Computed values

compound, symmetry, functional, result
CuAg3S2, I41/a, DFT-HSE06, cell volume (Z = 8) 954.7 Å³
TlCu3O2, P2, DFT-PBEsol, cell volume V (Z = 2) 188.1 Å³